Simulation summary

compound & method & remark & effective work function [eV] \\
\hline
Au3Ta on amorphous HfO2 & r2SCAN & a learned potential made the glass; this method failed a lab check: effective work function on HfO₂ & 4.39 \\
film of largely disordered PbRh on HfO2, interfacial oxygen 2 nm⁻² & r2SCAN & a learned potential made the glass; this method failed its lab check & 5.036 \\